DFT results

Compound, Symmetry, Theory, Result
In3GaO6, #206, DFT (r2SCAN), conventional cell volume 980.8 Å³; number of formula units Z 8
ZrTi2VN4, #166, MACE-MPA-0 (machine-learned potential), cell volume V (hexagonal axes) 239.8 Å³; number of formula units Z 3; volume per atom 9.991 Å³